DFT results

Formula & Symmetry & Method & Direct optical absorption onset E$_{onset}$ at 1 μm⁻¹ [eV] & Computed energy difference ΔE (absorption onset minus band gap) [eV] & Direct optical absorption onset E$_{onset}$ at 10 μm⁻¹ [eV] & α at 589 nm (direct transitions only) [per μm] & Ideal solar conversion efficiency of a 0.5 micron thick PV cell without phonon-assisted absorption [%] \\
\hline
BaBiZnF7 & P21/c & r2SCAN shifted to the HSE06 gap+SOC & 5.87 & 0.02 & 5.88 & 0.00 & 0.0 \\
InO$_8$RbS$_2$ & C2/m & r2SCAN shifted to the HSE06 gap & 6.74 & 0.72 & 7.01 & 0.00 & 0.0 \\
As$_2$CeO$_8$Sr & I-4 & r2SCAN shifted to the HSE06 gap & 2.88 & 0.02 & 2.92 & 0.00 & 6.0 \\
AtBrIn & Cm & r2SCAN+rVV10 shifted to the HSE06 gap & 3.07 & 0.36 & 3.20 & 0.00 & 3.2 \\
BrCl$_4$Li$_5$ & C2/m & r2SCAN shifted to the HSE06 gap & 7.16 & 0.35 & 7.75 & 0.00 & 0.0 \\
NaO$_8$S$_2$Sc & C2/m & r2SCAN shifted to the HSE06 gap & 6.40 & 0.22 & 6.75 & 0.00 & 0.0 \\
O$_7$P$_2$PbZn & P2$_1$/c & r2SCAN shifted to the HSE06 gap & 6.09 & 0.25 & 6.45 & 0.00 & 0.0 \\
C22H13F & P21 & r2SCAN+rVV10 shifted to the HSE06 gap & 3.33 & 0.24 & 3.38 & 0.00 & 1.9 \\